Simulation summary

Within PBEsol, KAg4NBr2 (space group R-3m) is found to have an electronic density of states near the Fermi level (within about 0.4 eV) of 0.178 states/eV per atom.

Within AM05, Sc2CrMnCSi2 (space group Cm) (Cm order with 33% unlike pairs) is found to have an electronic density of states near the Fermi level (within about 0.4 eV) of 0.609 states/eV per atom, a spin polarization ratio near the Fermi energy of 10.64 % and a maximum local spin moment of 0.940 μB.

Within r2SCAN, WTa3Se4Te4 (space group P3m1) is found to have an electronic density of states near the Fermi level (within about 0.4 eV) of 0.574 states/eV per atom.

Within HISS+SOC, Ti3Ta2NbGeSi2 (space group Amm2) is found to have an electronic density of states near the Fermi level (within about 0.4 eV) of 0.500 states/eV per atom and a mixing enthalpy with respect to P-62m Ti3Nb3GeSi2 and P-62m Ti3Ta3GeSi2 of 0.127 meV/atom.

Within r2SCAN-L, CrPt5P (space group P4/mmm) (spins alternating (001) planes) is found to have an electronic density of states near the Fermi level (within about 0.4 eV) of 0.731 states/eV per atom and a maximum local spin moment of 3.196 μB.

PdAlSn (space group F-43m) was studied in LDA, where its electronic density of states near the Fermi level (within about 0.4 eV) equals 0.318 states/eV per atom and its mixing enthalpy with respect to Fm-3m PdAl2 and Fm-3m PdSn2 equals -0.897 meV/atom.

Sr2Zr2Sb2OF2 (space group I4/mmm) was studied in r2SCAN+SOC, where its electronic density of states near the Fermi level (within about 0.4 eV) equals 0.270 states/eV per atom.

Co5NiSi6 (space group C2/m) was studied in BEEF-vdW, where its electronic density of states near the Fermi level (within about 0.4 eV) equals 0.625 states/eV per atom, its spin polarization ratio near the Fermi energy equals -23.33 % and its maximum local spin moment equals 0.483 μB.

Within HSE03, Y8Ru2CoNi (space group P422) is found to have an electronic density of states near the Fermi level (within about 0.4 eV) of 0.897 states/eV per atom, a frequency of the highest optical mode at Γ in the computed cell of 186.1 cm^-1 and a mixing enthalpy with respect to I422 Y4RuCo and I422 Y4RuNi of -1.901 meV/atom.

RuSn2 (space group I4/mcm) was studied in r2SCAN+D3(BJ), where its electronic density of states near the Fermi level (within about 0.4 eV) equals 0.608 states/eV per atom.

Mg3ZnAl3 (space group P6_3/m) was studied in TM (remark: doubtful), where its electronic density of states near the Fermi level (within about 0.4 eV) equals 0.378 states/eV per atom.

Within r2SCAN+SOC, a neutral Mg vacancy in Mg2HfGa5 (space group P-1) (32-atom cell) is found to have an electronic density of states near the Fermi level (within about 0.4 eV) of 0.334 states/eV per atom.

Within HSE06, Ta10CoIr (space group C2/m) is found to have an electronic density of states near the Fermi level (within about 0.4 eV) of 0.567 states/eV per atom, a spin polarization ratio near the Fermi energy of 6.02 %, a frequency of the highest optical mode at Γ in the computed cell of 212.9 cm^-1 and a maximum local spin moment of 1.825 μB.

CdInBiSe (space group R3m) was studied in HSE06, where its electronic density of states near the Fermi level (within about 0.4 eV) equals 0.055 states/eV per atom.

Ga3NAs2 (space group Imm2) was studied in vdW-DF3-opt1, where its electronic density of states near the Fermi level (within about 0.4 eV) equals 0.044 states/eV per atom.

Within r2SCAN, LaY5Bi6 (space group C2/m) (-1.6% uniaxial strain parallel to [100]) is found to have an electronic density of states near the Fermi level (within about 0.4 eV) of 0.125 states/eV per atom, an E(ε) − E(0) of 1.943 meV/atom and a uniaxial stress σ (positive in tension) of -1.164 GPa.

Ti_V in ZrVGe (space group I4/mmm) (sublattice concentration 1/10) was studied in r2SCAN, where its electronic density of states near the Fermi level (within about 0.4 eV) equals 0.594 states/eV per atom.

Within WC, Ta2TiCo9 (space group P-3m1) (-3% (0001) biaxial strain) is found to have an electronic density of states near the Fermi level (within about 0.4 eV) of 1.124 states/eV per atom.

A neutral Fe vacancy in BaFeP (space group P4/nmm) (24-atom cell) was studied in LDA, where its electronic density of states near the Fermi level (within about 0.4 eV) equals 0.803 states/eV per atom.

Au_Ru (site 2 of 3) in La2Ru5Si4 (space group Fmmm) (doped with 20% gold) was studied in LDA, where its electronic density of states near the Fermi level (within about 0.4 eV) equals 0.508 states/eV per atom.

CoGaGe (space group Pnma) (-0.75% (001) biaxial strain) was studied in PBEsol, where its electronic density of states near the Fermi level (within about 0.4 eV) equals 0.590 states/eV per atom, its E(ε) − E(0) equals 0.898 meV/atom and its average in-plane normal stress (+ tensile, − compressive) equals -1.327 GPa.

Within PBEsol, Pd2Co3 (space group I4/mmm) is found to have an electronic density of states near the Fermi level (within about 0.4 eV) of 1.097 states/eV per atom, a spin polarization ratio near the Fermi energy of -61.80 %, a frequency of the highest optical mode at Γ in the computed cell of 257.0 cm^-1 and a maximum local spin moment of 1.869 μB.

O_N (site 1 of 3) in ordered Zr0.125Ti0.875N (space group Cmmm) (sublattice concentration 1/16) was studied in r2SCAN, where its electronic density of states near the Fermi level (within about 0.4 eV) equals 0.411 states/eV per atom.

Within N12, Ca3InO (space group Pm-3m) is found to have an electronic density of states near the Fermi level (within about 0.4 eV) of 0.529 states/eV per atom.